r2SCAN run on Sc2CuAg (Fm-3m, no. 225) finished: distance to the convex hull = 25 meV/atom, cohesive energy (E_coh) = 3.95 eV per atom, N(E_F) = 0.64 per eV per atom, bare electronic specific heat coefficient γ = 6.00 mJ/(mol K²), calculated density = 5.86 g cm⁻³
r2SCAN run on PaRh3H (Pm-3m, no. 221) finished: distance to the convex hull = 0.0 meV/atom, cohesive energy (E_coh) = 5.76 eV per atom, N(E_F) = 0.70 per eV per atom, bare electronic specific heat coefficient γ = 8.25 mJ/(mol K²), calculated density = 13.31 g cm⁻³, formation energy with SOC = -0.780 eV per atom
r2SCAN run on Hf3ZrO (Cm, no. 8) finished: distance to the convex hull = 59 meV/atom, cohesive energy (E_coh) = 6.67 eV per atom, N(E_F) = 0.53 per eV per atom, bare electronic specific heat coefficient γ = 6.25 mJ/(mol K²), calculated density = 11.49 g cm⁻³, formation energy with SOC = -1.140 eV per atom
r2SCAN run on CaY3Au4 (R-3m, no. 166) finished: distance to the convex hull = 35 meV/atom, cohesive energy (E_coh) = 4.41 eV per atom, N(E_F) = 0.53 per eV per atom, bare electronic specific heat coefficient γ = 10.00 mJ/(mol K²), calculated density = 9.84 g cm⁻³, formation energy with SOC = -0.921 eV per atom
r2SCAN run on Zr4CoAg (P4/mcc, no. 124) finished: distance to the convex hull = 65 meV/atom, cohesive energy (E_coh) = 5.15 eV per atom, N(E_F) = 1.00 per eV per atom, bare electronic specific heat coefficient γ = 14.16 mJ/(mol K²), calculated density = 7.40 g cm⁻³
r2SCAN run on Co3Rh5 (Cmmm, no. 65) finished: distance to the convex hull = 57 meV/atom, cohesive energy (E_coh) = 5.14 eV per atom, N(E_F) = 0.97 per eV per atom, bare electronic specific heat coefficient γ = 18.32 mJ/(mol K²), calculated density = 11.04 g cm⁻³
r2SCAN run on Sc4MgAg3 (Pmmm, no. 47) finished: distance to the convex hull = 10 meV/atom, cohesive energy (E_coh) = 3.51 eV per atom, N(E_F) = 0.79 per eV per atom, bare electronic specific heat coefficient γ = 14.80 mJ/(mol K²), calculated density = 5.32 g cm⁻³
r2SCAN run on Sr2Zn3Sn5 (Ibam) finished: distance to the convex hull = 57 meV/atom, cohesive energy (E_coh) = 2.76 eV per atom, N(E_F) = 0.27 per eV per atom, bare electronic specific heat coefficient γ = 6.3 mJ/(mol K²), calculated density = 6.13 g cm⁻³, formation energy with SOC = -0.334 eV per atom